r2SCAN gives B3IrW3 [Cmcm] a resistivity–mean free path product along the worst axis of 14.9 ×10⁻¹⁶ Ω m².
r2SCAN predicts that GaIrPtZn [Pmmm] has a resistivity–mean free path product along the worst axis of 22.5 ×10⁻¹⁶ Ω m².
r2SCAN+rVV10 gives In2Ta3Te6 [R32] a resistivity–mean free path product along the worst axis of 103 ×10⁻¹⁶ Ω m².
r2SCAN predicts that Mg5Y4Zr [P4/mmm] has a resistivity–mean free path product along the worst axis of 25.4 ×10⁻¹⁶ Ω m² and a spin polarization P of the electric current of 4 %.